gamma-copper(I) chloride
functional: DFT-PBEsol
cell volume V (Z = 4): 147.9 Å³
volume per atom: 18.48 Å³

orthorhombic MnFePt [Fmm2]
functional: DFT-PBE
cell volume V (Z = 4): 156.5 Å³

Cs2BaPbV2O8 [P21]
functional: DFT-r2SCAN
volume of the conventional unit cell (Z = 2): 537.0 Å³

orthorhombic Sr3Ru2Sn7 [Cmmm]
functional: DFT-r2SCAN
unit cell volume: 641.8 Å³
number of atoms in the cell: 24
volume per atom: 26.74 Å³

trigonal MnPoI6 [P-31m]
functional: r²SCAN+U+rVV10
unit-cell volume: 326.5 Å³
number of atoms in the cell: 8

tetragonal LaScNb2O8 [I-4]
functional: vdW-DF
cell volume (24 atoms): 318.8 Å³
volume per atom: 13.29 Å³

rhombohedral Mg3GeN3 [R-3]
functional: PET-MAD-S 1.6 (machine-learned potential)
conventional cell volume (hexagonal axes): 552.3 Å³
number of formula units Z: 6

hexagonal scandium monoselenide [P6_3/mmc]
functional: DFT (LDA)
unit cell volume: 77.40 Å³
number of atoms in the cell: 4
volume per atom: 19.35 Å³

monoclinic ordered Cs0.5K0.5O [C2/c]
functional: DFT-HSE06
volume of the unit cell (16 atoms): 371.7 Å³
volume per atom: 23.23 Å³

Li2FeF4 [Pmmm]
functional: r²SCAN+U
volume of the conventional unit cell (7 atoms): 107.2 Å³

rhombohedral Pb3Ge2O7 [R-3c]
functional: DFT-PBEsol
unit cell volume (hexagonal axes, 216 atoms): 3693 Å³

NaSnN [P63mc]
functional: vdW-DF3-opt2
unit cell volume: 104.9 Å³
number of formula units Z: 2

tetragonal ordered Cs0.5Rb0.5LiS [P4mm]
functional: DFT (LDA)
unit cell volume: 136.8 Å³
number of atoms in the cell: 6

trigonal GaAlBi2 [P3m1]
functional: DFT-PBE
unit cell volume: 135.5 Å³
number of formula units Z: 1

orthorhombic HfTi3Zr4N2 [Fmmm]
functional: MACE-MPA-0 (machine-learned potential)
unit cell volume: 681.6 Å³
number of formula units Z: 4
volume per atom: 17.04 Å³

rhombohedral KO3Nb [R3m]
functional: revPBE
conventional cell volume (hexagonal axes): 207.5 Å³
number of formula units Z: 3

HfZrCu2 [P4mm]
functional: DFT-HSE06
unit cell volume: 69.29 Å³
number of formula units Z: 1

Sc3RuGa2Zn3 [P-62m]
functional: DFT-PBEsol
cell volume (9 atoms): 152.0 Å³

orthorhombic PdCoSi2 [Pmc2_1]
functional: PET-OMat-S (machine-learned potential)
unit-cell volume: 106.3 Å³
number of atoms in the cell: 8
volume per atom: 13.29 Å³

cubic Sr2AuP [Fm-3m]
functional: DFT-r2SCAN
volume of the conventional unit cell (16 atoms): 424.8 Å³
volume per atom: 26.55 Å³

trigonal NaCaLaF6 [P3]
functional: HISS
cell volume (9 atoms): 120.1 Å³
volume per atom: 13.35 Å³

TiNI [P4/nmm]
functional: vdW-DF2
unit cell volume: 130.6 Å³
number of atoms in the cell: 6
volume per atom: 21.76 Å³

monoclinic K2VAsO5 [Pm]
functional: DFT-r2SCAN
unit cell volume: 634.3 Å³
number of formula units Z: 4

Sn2CSi [C2]
functional: rev-vdW-DF2
volume of the conventional unit cell: 329.6 Å³
number of formula units Z: 4